First-principles data

r²SCAN+rVV10 predicts that Pb4CdS4Se (R3m, no. 160) has a cell volume V (hexagonal axes) of 762.5 Å³ and a number of atoms in the cell of 30.
r²SCAN+rVV10 predicts that Ba6PtP2 (C2/m, no. 12) has a cell volume V of 866.5 Å³ and a number of atoms in the cell of 18.